Simulation summary

[HSE06 hybrid DFT] Mg2YSnN (space group P4/mmm), neutral Sn-site vacancy, 30-atom cell: density of states within about 0.4 eV of the Fermi level = 0.152 states/eV per atom
[HSE06 hybrid DFT] TaIr (space group I4_1/amd): density of states within about 0.4 eV of the Fermi level = 0.379 states/eV per atom
[r²SCAN+rVV10] HfSnTe4 (space group P3m1), Pb substituting for Sn, 1 in 4: density of states within about 0.4 eV of the Fermi level = 0.318 states/eV per atom
[r2SCAN meta-GGA] CuNi (space group P-3m1), 2 + 2 superlattice: density of states within about 0.4 eV of the Fermi level = 0.871 states/eV per atom, spin polarisation near the Fermi level = -63.69 %, largest spin moment on one atom = 0.632 μB
[DFT (PBEsol)] La2Zn2Al3 (space group P2_1/m), neutral Al-site vacancy (9-fold site), 28-atom cell: density of states within about 0.4 eV of the Fermi level = 0.637 states/eV per atom
[HSE06 hybrid DFT] Nb3S4 (space group P6_3/m), Sn substituting for Nb, 1 in 12: density of states within about 0.4 eV of the Fermi level = 0.262 states/eV per atom
[LAK] HfZrTi2Si8 (space group Pm), +0.8% biaxial strain in the (100) plane: density of states within about 0.4 eV of the Fermi level = 0.257 states/eV per atom
[r2SCAN meta-GGA] TiGe (space group Pnma): density of states within about 0.4 eV of the Fermi level = 0.411 states/eV per atom
[HSE06 hybrid DFT] Sr2Zn4AlSn3 (space group P-4m2), La substituting for Sr, 1 in 8 (remark: doubtful): density of states within about 0.4 eV of the Fermi level = 0.189 states/eV per atom
[DFT (PBEsol)] NbSnSe2 (space group P-6m2): density of states within about 0.4 eV of the Fermi level = 0.426 states/eV per atom, highest zone-centre vibration of the computed cell = 326.5 cm⁻¹
[BEEF-vdW] TaNb4VC3 (space group P3m1), Si substituting for C (next to 3 Nb and 3 V), 1 in 12: density of states within about 0.4 eV of the Fermi level = 0.559 states/eV per atom
[r²SCAN+D3(BJ)] Mg2Ga9Al (space group P4/mmm), Si substituting for Ga (site 1 of 4), 1 in 18: density of states within about 0.4 eV of the Fermi level = 0.361 states/eV per atom
[DFT-LDA] PuZnGa (space group Imma): density of states within about 0.4 eV of the Fermi level = 1.667 states/eV per atom, spin polarisation near the Fermi level = 71.93 %, largest spin moment on one atom = 4.899 μB
[DFT (PBEsol)] TaW4MoP6 (space group P3m1): density of states within about 0.4 eV of the Fermi level = 0.796 states/eV per atom
[r²SCAN+D3(BJ)] 4Hb-TaS2 (space group P63/mmc), -3% uniaxial strain along [1-100]: density of states within about 0.4 eV of the Fermi level = 0.490 states/eV per atom, energy relative to the unstrained cell = 10.46 meV/atom, uniaxial stress, positive in tension = -5.804 GPa
[DFT-LDA] SrRh2B2N (space group I4/mmm): density of states within about 0.4 eV of the Fermi level = 0.302 states/eV per atom
[r2SCAN meta-GGA] Zr4CuPdAs6 (space group I-42m): density of states within about 0.4 eV of the Fermi level = 0.377 states/eV per atom, highest zone-centre vibration of the computed cell = 240.2 cm⁻¹
[DFT (PBEsol)] Pd14AuBi (space group P4/mmm), neutral Pd-site vacancy (site 1 of 5), 32-atom cell: density of states within about 0.4 eV of the Fermi level = 1.269 states/eV per atom
[DFT (PBEsol)] Sc6PtSe2 (space group P-62m), neutral Sc-site vacancy (11-fold site), 27-atom cell: density of states within about 0.4 eV of the Fermi level = 1.049 states/eV per atom
[TM] CaNi2In2 (space group I4/mmm), neutral Ca-on-In antisite defect, 25-atom cell: density of states within about 0.4 eV of the Fermi level = 0.617 states/eV per atom
[r²SCAN+rVV10] Ti4Fe3Pd (space group P4/mmm) (remark: doubtful): density of states within about 0.4 eV of the Fermi level = 0.723 states/eV per atom, spin polarisation near the Fermi level = -6.65 %, largest spin moment on one atom = 1.994 μB
[r2SCAN meta-GGA] Mg3Y4Ru2 (space group P2/m), neutral Ru-on-Mg antisite defect (10-fold site), 36-atom cell: density of states within about 0.4 eV of the Fermi level = 0.729 states/eV per atom
[HSE06 hybrid DFT] Y4SiSeS2 (space group P2/m), N substituting for S (site 1 of 2), 25% N: density of states within about 0.4 eV of the Fermi level = 0.261 states/eV per atom
[HSE06 hybrid DFT] TaC (space group P-62m): density of states within about 0.4 eV of the Fermi level = 0.341 states/eV per atom
[DFT (PBEsol)] CrCoCuIn (space group P4/nmm), 1 + 1 superlattice: density of states within about 0.4 eV of the Fermi level = 0.906 states/eV per atom, spin polarisation near the Fermi level = 46.13 %, largest spin moment on one atom = 2.472 μB, magnetocrystalline anisotropy (positive for an easy axis) = 0.078 meV/atom, magnetocrystalline anisotropy per volume (positive for an easy axis) = 0.931 MJ/m³, orbital moment of the most magnetic element = -0.016 μB
[r2SCAN meta-GGA] NpSi2 (space group C2/c), +3% biaxial strain in the (001) plane: density of states within about 0.4 eV of the Fermi level = 0.713 states/eV per atom, largest spin moment on one atom = 3.727 μB
[HSE06+D3(BJ)] Ti2WMoS8 (space group Pmm2), neutral S vacancy (next to 2 Mo and 1 Ti), 24-atom cell: density of states within about 0.4 eV of the Fermi level = 0.220 states/eV per atom
[DFT (PBEsol)] Sr2Ca2Au (space group C2/m), K substituting for Sr, 1 in 12 (remark: doubtful: the cells may differ in a second way, such as a distortion that only some of them made, so their differences needn't come from the stated change): density of states within about 0.4 eV of the Fermi level = 1.017 states/eV per atom
[DFT (PBEsol)] Pt3In2 (space group P6_3/mmc), +5.4% shear strain between [0001] and [11-20]: density of states within about 0.4 eV of the Fermi level = 0.221 states/eV per atom, energy relative to the unstrained cell = 7.470 meV/atom, shear stress = 2.366 GPa
[r2SCAN meta-GGA] Sr2Rh4InAs3 (space group C222), Au substituting for Rh (site 2 of 3), 1 in 12: density of states within about 0.4 eV of the Fermi level = 0.587 states/eV per atom
[HSE06 hybrid DFT] Gd2Pd6In (space group P-3m1): density of states within about 0.4 eV of the Fermi level = 0.276 states/eV per atom, spin polarisation near the Fermi level = 4.47 %, largest spin moment on one atom = 7.098 μB
[r²SCAN+SOC] Zr8C5N3 (space group R-3m): density of states within about 0.4 eV of the Fermi level = 0.219 states/eV per atom